DFT results

| Compound | Symmetry | Theory | Result |
|---|---|---|---|
| SnCrAsO6 | P42nm | HSE | ε∞ 4.30; index of refraction 2.07; linear birefringence 0.127; sub-bandgap reflectance 0.122; clamped-ion polarisability 11.6 Å³ per formula unit |
| rock salt YN | - | HSE | ε∞ 7.99; index of refraction 2.83; linear birefringence 0.000; sub-bandgap reflectance 0.228; clamped-ion polarisability 4.90 Å³ per formula unit |
| Ca2TiO9P2 | Cc | HSE | ε∞ 3.30; index of refraction 1.82; linear birefringence 0.072; sub-bandgap reflectance 0.084; clamped-ion polarisability 16.5 Å³ per formula unit |
| monoclinic GeP | C2/m | r2SCAN and r2SCAN+rVV10 | ε∞ 11.2; ionic dielectric constant 0.98; index of refraction 3.35; linear birefringence 0.227; sub-bandgap reflectance 0.292; clamped-ion polarisability 7.90 Å³ per formula unit |